Compound, Symmetry, Functional, Result
hexagonal HfCrN2, P-6m2, DFT (PBEsol), cell volume (Z = 1) 39.11 Å³
tetragonal Zr3V2CrAs3, I4/mmm, DFT (PBEsol), cell volume (Z = 4) 579.2 Å³
rhombohedral ZrVC2, R-3m, AM05, "cell volume (hexagonal axes, Z = 3) 127.4 Å³"
AcCrAsH, P4/nmm, DFT (r2SCAN), cell volume (8 atoms) 154.5 Å³
rhombohedral La4Zr3O12, R-3, DFT (r2SCAN), cell volume (hexagonal axes) 787.2 Å³; number of formula units Z 3
Ti2ZnN, P63/mmc, DFT (PBEsol), cell volume (8 atoms) 102.1 Å³; volume per atom 12.76 Å³
trigonal Cd2ZnSeTe2, P3m1, DFT (PBEsol), cell volume 180.5 Å³; number of atoms in the cell 6; volume per atom 30.08 Å³
Ti3Ir2CuGaAl2, Amm2, PET-MAD-S 1.6 (machine-learned potential), cell volume 268.3 Å³; number of formula units Z 2
Ga4Se3S, P21/m, r2SCAN+rVV10, cell volume 381.9 Å³; number of formula units Z 2
tetragonal Ba4PbSn5O15, P4/mmm, DFT-LDA, cell volume 339.5 Å³; number of formula units Z 1
orthorhombic RuSbAs, P212121, DFT (r2SCAN), cell volume (12 atoms) 229.1 Å³
monoclinic MgCdSnS3, Cm, DFT (r2SCAN), cell volume 251.1 Å³; number of atoms in the cell 12; volume per atom 20.92 Å³
TaWN2, C2/m, DFT (r2SCAN), cell volume (32 atoms) 372.5 Å³
AgPSnS4, Imma, DFT (PBEsol), cell volume (28 atoms) 575.4 Å³
orthorhombic CoAl3, Cmcm, PET-OMAD-S (machine-learned potential), cell volume (Z = 4) 214.4 Å³
hexagonal zinc indium sulfide, P-3m1, r2SCAN+rVV10, cell volume 323.4 Å³; number of formula units Z 2
Chevrel phase CaMo6S8, -, DFT (r2SCAN), "cell volume (hexagonal axes, 45 atoms) 841.1 Å³"
tetragonal HfCo4Ge6, I-42m, DFT (PBEsol), cell volume (Z = 2) 319.3 Å³
orthorhombic Ba2AuO3, Immm, DFT-LDA, cell volume 210.1 Å³; number of formula units Z 2
rhombohedral cobalt (Co), R-3m, DFT (r2SCAN), "cell volume (hexagonal axes, 39 atoms) 431.4 Å³"
Na2IrO3, C2/m, r2SCANh, cell volume (24 atoms) 267.1 Å³
orthorhombic RbF·H2O, Cmce, r2SCAN+rVV10, cell volume 515.2 Å³; number of atoms in the cell 40
trigonal ordered Cd0.25Zn0.75S, P3m1, DFT (PBE), cell volume 172.3 Å³; number of atoms in the cell 8
monoclinic Ca2SnSiO6, C2/m, DFT (PBEsol), cell volume (20 atoms) 214.4 Å³
orthorhombic FeCoB2, Pmc21, DFT (r2SCAN), cell volume 62.32 Å³; number of formula units Z 2
Ca2Sn3Zn, P1, HISS, cell volume (6 atoms) 158.9 Å³
triclinic ZnScAlSSe3, P1, SevenNet-l3i5 (machine-learned potential), cell volume 185.2 Å³; number of atoms in the cell 7
monoclinic CoFe, P21/m, DFT (PBEsol), cell volume 43.69 Å³; number of atoms in the cell 4
hexagonal thallium (Tl), P63/mmc, AM05, cell volume 59.27 Å³; number of atoms in the cell 2
rhombohedral Hf2ZrTiO8, R3m, PET-OMAD-S (machine-learned potential), cell volume (hexagonal axes) 370.0 Å³; number of formula units Z 3
Ba3Mn2O8, R-3m, DFT (r2SCAN), "cell volume (hexagonal axes, 39 atoms) 606.5 Å³"
triclinic Ca8Ge7PO24, P-1, r2SCANh, cell volume (Z = 1) 411.6 Å³; volume per atom 10.29 Å³